{"formula": "Y₂Pd₄InSn", "sg": "P3̄m1", "xc": "r2SCAN", "energy above hull [meV/atom]": 1, "cohesive energy [eV/atom]": 4.68, "states at Fermi level [per eV per atom]": 0.56, "unenhanced Sommerfeld coefficient [mJ/(mol K²)]": 10.56, "density [g/cm³]": 8.62, "formation energy with spin-orbit coupling [eV/atom]": -0.890}
{"formula": "Sc5SnSe4", "sg": "I4/m", "xc": "r2SCAN", "energy above hull [meV/atom]": 48, "cohesive energy [eV/atom]": 4.93, "states at Fermi level [per eV per atom]": 0.48, "unenhanced Sommerfeld coefficient [mJ/(mol K²)]": 11.4, "density [g/cm³]": 5.11, "formation energy with spin-orbit coupling [eV/atom]": -1.582}
{"formula": "CaYSn₂", "sg": "Pmc2₁", "xc": "r2SCAN", "energy above hull [meV/atom]": 59, "cohesive energy [eV/atom]": 3.92, "states at Fermi level [per eV per atom]": 0.64, "unenhanced Sommerfeld coefficient [mJ/(mol K²)]": 6.04, "density [g/cm³]": 5.31, "formation energy with spin-orbit coupling [eV/atom]": -0.744}
{"formula": "Sc2Rh5Ir", "sg": "Pbam", "xc": "r2SCAN", "energy above hull [meV/atom]": 0.0, "cohesive energy [eV/atom]": 5.95, "states at Fermi level [per eV per atom]": 0.88, "unenhanced Sommerfeld coefficient [mJ/(mol K²)]": 16.56, "density [g/cm³]": 11.15, "formation energy with spin-orbit coupling [eV/atom]": -0.651}